Computed values

Within DFT-r2SCAN, BiGaZrO5 (bismuth gallium zirconium oxide) [C2/c] is found to have a field gradient Vzz (Bi) of 47.6 ×10²¹ V/m², a field gradient's asymmetry (Bi) of 0.60, a quadrupole coupling size (Bi) of 486 MHz, a highest NQR line (Bi) of 78.5 MHz, a field gradient Vzz (Ga) of 3.22 ×10²¹ V/m² and a field gradient's asymmetry (Ga) of 0.26.
Within DFT-r2SCAN, Ca4BiI5 (calcium bismuth iodide) [C2/m] is found to have a r2SCAN gap without the coupling of 1.61 eV.